DFT results

Task: estimate the r²SCAN result for Rb2Te (space group P63/mmc).
Answer: unit cell volume (6 atoms) 256.7 Å³ and volume per atom 42.79 Å³

Q: What does r²SCAN give for tetragonal TiCa₂O₄ (space group No. 91)?
A: The unit cell volume is 380.9 Å³, the number of atoms in the cell is 28 and the volume per atom is 13.60 Å³.

Task: estimate the r²SCAN result for orthorhombic Au₄Ag₂Ra (space group No. 31).
Answer: unit cell volume 313.5 Å³ and number of formula units Z 2

Q: What does GGA-PBE give for orthorhombic Ta₄LuB₄ (space group No. 71)?
A: The unit cell volume is 234.0 Å³, the number of atoms in the cell is 18 and the volume per atom is 13.00 Å³.